r²SCAN+rVV10 predicts that C26H20Eu2N4O18 (space group P-1) has a hole effective mass at 15° from the b axis of 20 m_e and an effective mass of holes at 19° to the c-axis of 36 m_e.
r²SCAN predicts that KGaP2O7 (space group P21/c) has a hole effective mass at 6 degrees from the direction perpendicular to the ab plane of 2.2 m_e, a hole effective mass along [010] of 6.1 m_e and an effective hole mass along a direction 6° from the a axis of 9.0 m_e.
r²SCAN+rVV10 predicts that C₇H₅NOS (space group P-1) has a hole effective mass at 5° from the normal to the bc plane of 4.2 m_e, a m*h (∥ [011]) of 9.8 m_e and a hole effective mass at 24° from [01−1] of 23 m_e.
r²SCAN predicts that Pd₃Rb₂S₄ (space group Fmmm) has a hole mass parallel to the c-axis of 2.1 m_e, an effective hole mass parallel to a of 3.2 m_e and a hole effective mass along [010] of 4.2 m_e.